[DFT (r2SCAN)] rhombohedral H4LaY (R-3m, #166): mass that the first step gives off as H2 = 0.87 %
[DFT (r2SCAN)] hexagonal BaH3Ni (P63/mmc, #194): mass that the first step gives off as H2 = 0.51 %